{"formula": "rhombohedral AgLuTe₂", "sg": "R-3m", "xc": "DFT-PBEsol", "cell volume per atom [A^3/atom]": 27.0}
{"formula": "MgAgZnGa2", "sg": "Cmcm", "xc": "DFT-r2SCAN", "incompressibility [GPa]": 70}
{"formula": "monoclinic Pb₅MnS₆", "sg": "C2/m", "xc": "DFT-HSE06", "computed direct gap Eg^dir [eV]": 1.53, "computed band gap with SOC [eV]": 1.00}
{"formula": "orthorhombic HgCdTe₂", "sg": "Pmn2₁", "case": "(110) surface plane, HgCdTe₂-terminated, with HgCdTe₂ beneath", "xc": "r2SCAN+rVV10", "displacement of surface tellurium atoms away from the middle of the slab [angstrom]": 0.24, "displacement of surface mercury atoms away from the middle of the slab [angstrom]": -0.70, "displacement of surface cadmium atoms away from the middle of the slab [angstrom]": -0.72}
{"formula": "Pu2Al3Ge", "sg": "R-3m", "xc": "DFT-r2SCAN", "nearest-neighbour spacing d(Al–Al) [angstrom]": 2.74, "nearest-neighbour bond length d(Al–Ge) [angstrom]": 2.77, "nearest-neighbour bond length d(Pu–Al) [angstrom]": 3.22}
{"formula": "hexagonal RbMo₃Te₃", "sg": "P6₃/m", "xc": "r2SCAN+rVV10", "T_lum (film thickness 10 nm) [%]": 35, "width of the photon-energy range with hyperbolic dispersion [eV]": 0.31, "⟨ε2^inter⟩ (800–2500 nm)": 1.6}
{"formula": "tetragonal RaAgTeF", "sg": "P4/nmm", "xc": "r2SCAN+rVV10", "energy above the convex hull [meV/atom]": 0.0, "cohesive energy [eV per atom]": 4.21, "crystallographic density Dx [g cm⁻³]": 7.72, "SOC-corrected formation energy [eV per atom]": -2.145}
{"formula": "monoclinic KNaGa₂I₄", "sg": "P2/m", "xc": "r2SCAN+rVV10", "energy above the convex hull [meV/atom]": 117, "cohesive energy [eV per atom]": 2.64, "crystallographic density Dx [g cm⁻³]": 4.02, "SOC-corrected formation energy [eV per atom]": -0.886}
{"formula": "Zn2Si", "sg": "Fm-3m", "case": "-2% biaxial strain in the (001) plane", "xc": "PET-MAD-S 1.6 (machine-learned potential)", "lowest optical-branch frequency at the BZ center (negative for an imaginary mode) [cm-1]": 120.7}
{"formula": "cubic AgMn₄Se₈", "sg": "F-43m", "xc": "DFT-r2SCAN", "nearest-neighbour bond length d(Mn–Se) [angstrom]": 2.51, "nearest-neighbour bond length d(Ag–Se) [angstrom]": 2.53}
{"formula": "hexagonal Zr₄ZnC₂Sb", "sg": "P-6m2", "xc": "DFT-r2SCAN", "optical reflectivity R at 450 nm [%]": 41, "optical reflectivity R at 550 nm [%]": 45, "optical reflectivity R at 633 nm [%]": 57, "optical reflectivity R at 650 nm [%]": 58}
{"formula": "GaZrF5", "sg": "P21/c", "xc": "DFT-HSE06", "computed direct gap Eg^dir [eV]": 4.37, "computed band gap with SOC [eV]": 4.33}